- a-(SiO2)0.802(K2O)0.168(Li2O)0.03: r²SCAN (remark: a learned potential made the glass) static dielectric constant 6.06
- a-(Al2O3)0.81(Ta2O5)0.14(Nb2O5)0.05: r²SCAN (remark: a learned potential made the glass) static dielectric constant 10.766
- amorphous La76Zr24 oxide: r²SCAN (remark: a learned potential made the glass) static dielectric constant 26.037
- a-(SiO2)0.742(Al2O3)0.126(Li2O)0.075(Y2O3)0.057: r²SCAN (remark: a learned potential made the glass) static dielectric constant 6.093